compound  symmetry  theory  result
Cr3Mo3Si2  R32  PET-OMat-S (machine-learned potential)  cell volume V (hexagonal axes) 317.2 Å³; number of formula units Z 3
Bi2AgCa  P4/nmm  r²SCAN+rVV10  cell volume V 213.9 Å³; number of formula units Z 2; volume per atom 26.74 Å³
D022-type AlNi3  -  PET-OMat-S (machine-learned potential)  cell volume V 90.22 Å³; number of atoms in the cell 8
InCuY2  Fm-3m  MS-PBEl  cell volume V (16 atoms) 388.7 Å³; volume per atom 24.29 Å³
InSr2SbO6  P21/c  r²SCAN  cell volume V 267.8 Å³; number of formula units Z 2
Sn2Ir  Fm-3m  PET-OMat-S (machine-learned potential)  cell volume V 266.1 Å³; number of formula units Z 4; volume per atom 22.18 Å³
SnAuCu  F-43m  PBEsol  cell volume V (Z = 4) 236.1 Å³
InZrLiCa  F-43m  r²SCAN  cell volume V 383.8 Å³; number of formula units Z 4; volume per atom 23.99 Å³